First-principles data

Crystal  Symmetry  Method  Remark  Poisson's ratio (Hill average)  Longitudinal speed of sound in a polycrystal [km/s]  Transverse speed of sound in a polycrystal [km/s]  Elastic Debye temperature [K]
cubic HfRuRhGa  F-43m, #216  HISS  -  0.258  5.701  3.257  437.6
cubic Ir3GaC  Pm-3m, #221  DFT-HSE06  -  0.429  4.599  1.625  232.4
cubic CoMn7  Fm-3m, #225  DFT-PBEsol  not the ground state; doubtful  0.291  7.547  4.094  625.7
orthorhombic FeIrNiAl  Pmmm, #47  DFT-PBEsol  -  0.329  5.415  2.732  393.9
FeCo2Ni  I-4m2  DFT-r2SCAN  -  0.327  5.976  3.031  455.8